Simulation summary

Cr2Mg3F12 (P-421m), (1 1 0)-oriented surface by the study of adsorption in HSE06 (starting from r²SCAN's structures) => CO adsorption energy (HSE06) -1.01 eV
Ti2SrBaO6 (I4mm), (1 0 0)-oriented surface by the study of adsorption in HSE06 (starting from r²SCAN's structures) => CO adsorption energy (HSE06) -0.29 eV